Calculated properties

- monoclinic TiTaMo in C2/m: DFT (r2SCAN) mean atomic volume 16.7 Å³ per atom
- Mg2Pd4Al3 in C2/m: DFT (r2SCAN) modulus of rigidity (G) 44.6 GPa, elastic modulus (E) 118 GPa, Poisson's ratio ν 0.32, density ρ 6.60 g cm⁻³, bulk modulus −V(∂P/∂V) 107 GPa, elastic anisotropy (universal index) 1.1
- LiInSi2O6 clinopyroxene: hybrid DFT (HSE06) calculated bandgap energy 5.68 eV
- cubic VMn2Fe in F-43m: DFT (r2SCAN) mean atomic volume 13.7 Å³ per atom